Computed values

Mn2InGaO6 (R3) | r2SCAN+U | volume: 10.7 Å³ per atom
BaSbTe2F (P4/nmm, no. 129) | r2SCAN+rVV10 | volume: 30.3 Å³ per atom